DFT results

compound, space group, case, method, remark, result, lab value
CdO₆P₂, "C2/c, #15", at 300 K, r2SCAN meta-GGA, -, cutoff frequency for 50% of the phonon heat transport in 100 nm grains 41 cm⁻¹, -
ZnV4S8, F-43m, -, r2SCAN meta-GGA, -, nearest-neighbour bond length d(Zn–S) 2.30 Å; nearest-neighbour bond length d(V–S) 2.32 Å, -
C₂₀H₂₆Cl₆N₆O₄Pu, "P1̄, #2", -, r2SCAN shifted to the HSE06 gap + SOC, -, index of refraction at 589 nm along a principal axis tilted 15° from a 1.60; refractive index n at 34° from [010] (λ = 589 nm) 1.78; principal index of refraction at λ = 589 nm with vibration direction 50° from c 1.95, -
S₂Sc₂Se₂Te₃Y₂, "P1̄, #2", -, HSE06 hybrid DFT, -, calculated direct band gap 0.78 eV, -
GaLaNi₂(101̄0), "P6₃/mmc, #194", 14.4 Å film, r2SCAN+rVV10, -, WF 3.40 eV, -
Hf6BSb2, P-62m, -, r2SCAN meta-GGA, -, reflectivity (450 nm) 45 %; reflectivity (550 nm) 53 %; reflectivity (633 nm) 55 %; reflectivity (650 nm) 55 %, -
C1b MnRhSb, -, -, AM05, -, total magnetic moment per atom 1.12 μB/atom, saturation moment per atom = 1.21 μB (C1_b half-Heusler)
BaGa₂Se₄, "I422, #97", at 300 K, r2SCAN+rVV10, -, phonon frequency at which cumulative κ_lat reaches 50% of the total 47 cm⁻¹; phonon frequency at which cumulative κ_lat reaches 90% of the total 133 cm⁻¹, -
B₂HfTa, "Amm2, #38", -, rSCAN, doubtful: it includes the strain energy of another functional's geometry, E_form -0.84 eV atom⁻¹, -
AlCa₂NiO₅, "Ima2, #46", -, r2SCAN meta-GGA, -, maximum on-site magnetic moment 1.01 μ_B; saturation magnetization 0.11 T; absolute spin polarisation at the Fermi level 100 %; energy of the lowest non-ferromagnetic order relative to the ferromagnetic state 14 meV per magnetic atom, -
Ba₄Pd₃Si, "Pmm2, #25", -, r2SCAN meta-GGA, -, E_form -0.55 eV atom⁻¹, -
C2/m MnPS3(001) on Imma Zn2SnO4(101) [spinel (111)], -, -, r2SCAN+rVV10 with HSE06 band edges, -, VBO (MnPS₃ relative to Zn₂SnO₄) -1.24 eV; CBO (MnPS₃ relative to Zn₂SnO₄) -1.07 eV, -
monoclinic HfO2, P21/c, Lu on Hf's site next to Sc on Hf's site, PBE0, the host may rearrange around Lu_Hf–Sc_Hf(+1), ε(0/1+) − Ev 0.88 eV, -
KNO₂, "Cm, #8", -, r2SCAN meta-GGA, signs depend on the cell's orientation, piezoelectric stress coefficient e31 -0.11 C/m2; piezoelectric stress coefficient e32 -0.01 C/m2; piezoelectric stress coefficient e33 0.04 C/m2; piezoelectric stress coefficient e35 -0.01 C/m2, -
LiN₈Na₄Np₃, "R3̄m, #166", -, r2SCAN shifted to the HSE06 gap, -, ordinary refractive index at 589 nm 3.54; index of refraction for c-polarized light (589 nm) 2.47, -
PtSi₂Y₂, "P4/mbm, #127", -, r2SCAN meta-GGA, -, ε1 at 633 nm 16; imaginary part of the relative permittivity at 633 nm 25, -
Sc2WC2, C2/c, -, r2SCAN meta-GGA, -, rigidity modulus 113 GPa; Young's modulus 274 GPa, -
PrNiGe2, Cmcm, -, r2SCAN meta-GGA, -, Drude plasma frequency in the a direction 4.8 eV; plasma frequency along the b axis 3.6 eV; Drude plasma energy ħω_p in the c direction 4.9 eV, -
Y6CS2, C2/m, -, r2SCAN+rVV10, "metallic, and in good metals electrons carry most of the heat", "K/μ 2.10; compressional wave velocity 4.78 km s⁻¹; vt 2.58 km s⁻¹; average elastic wave velocity vm 2.88 km s⁻¹; T_Debye 293 K; κL,min 0.65 W m-1 K-1", -
PdTa, "P4/mmm, #123", -, r2SCAN meta-GGA, -, a-axis lattice constant 2.798 Å; c-axis lattice parameter 4.099 Å; mass density 14.87 g/cc; average nearest-neighbour interatomic distance 2.798 Å, -
O₂Zr, "Pnma, #62", -, r2SCAN+D3(BJ)-ATM, -, E_form -3.76 eV atom⁻¹, "O2Zr (α, monoclinic, P21/c): formation enthalpy = -263.04 kcal/mol, or -3.8022 eV/atom (single crystal, 298.15 K)"
CaMgO₆Ti₂, "R3, #146", -, r2SCAN meta-GGA, -, "peak electromechanical coupling k² of the shear thickness mode 1.8 %; max. e31,f (clamped film) 0.80 C/m2; (e31,f²/ε)_max 3.3 GPa", -
Bi₃LaZr, "Pbcm, #57", -, r2SCAN+rVV10, -, mean Bader basin volume V_Bader of La 24.7 Å^3; mean Bader basin volume V_Bader of Zr 17.1 Å^3; mean Bader basin volume V_Bader of Bi 36.6 Å^3, -
BaCu₂EuF₂Te₂, "P4mm, #99", -, r2SCAN meta-GGA, -, Ba 5p PDOS per atom integrated over occupied states 5.9; normalized first moment of the occupied Ba 5p projected density of states about the VBM -14.38 eV; Eu 5d PDOS per atom integrated over occupied states 0.9; normalized first moment of the occupied Eu 5d projected density of states about the VBM -5.07 eV; Eu 4f PDOS per atom integrated over occupied states 7.0; normalized first moment of the occupied Eu 4f projected density of states about the VBM -0.06 eV, -
Bi₂Hf₂Ti, "Cmc2₁, #36", -, r2SCAN meta-GGA, -, total magnetic moment per atom 0.06 μB/atom, -
AlNiRuSc, "F4̄3m, #216", -, DFT-LDA, -, calculated energy gap 0.00 eV, -
Ge₂O₇ScSm, "C2, #5", -, r2SCAN shifted to the HSE06 gap, -, refractive index in the long-wavelength limit 1.82; optical dielectric constant 3.30; index of refraction n for 589 nm light 1.84; birefringence in the long-wavelength limit 0.053; 589 nm birefringence 0.055; Abbe number (νd) 48, -
Ru₂Si, "Fm3̄m, #225", at 12 GPa, CHGNet 0.3.0 (machine-learned potential), -, lowest q = 0 optical phonon frequency ν_opt (minus sign if imaginary) 173.2 cm⁻¹, -
CuSe₃ThTl, "Cmcm, #63", Tl_Cu defect, r2SCAN+rVV10 with HSE06 band edges, further charges may be stable, unpaired electron number in the q = +2 state 0.00; unpaired electron number in the q = 0 state 0.00; unpaired electron number in the q = -3 state 1, -
AgCu2SiF8, P-1, -, r2SCAN+U, -, calculated energy gap 0.06 eV, -
Cl₁₁CsHg₅(1 1 0), "C2/m, #12", "Cl termination above Cl and Hg, from the bulk band edges", r2SCAN+rVV10, -, surface IP 7.34 eV, -
B₂Ir₅Mn₂Si, "P4/mbm, #127", -, r2SCAN meta-GGA, -, total magnetic moment per atom 0.00 μB/atom, -